Within AM05+SOC, MgSc2Ir in Fm-3m, no. 225 is found to have a cell volume V (Z = 4) of 290.2 Å³.
Within r²SCAN, CuAgHgGeS3Te in P1, no. 1 is found to have a unit cell volume (Z = 1) of 187.3 Å³.
Within GGA-PBEsol, ZrGeW2Si2 in Amm2, no. 38 is found to have a unit cell volume (Z = 2) of 184.6 Å³.
Within r2SCAN+rVV10+SOC, InSb3Se3Te3 in Pm, no. 6 is found to have a volume of the unit cell (Z = 1) of 297.2 Å³.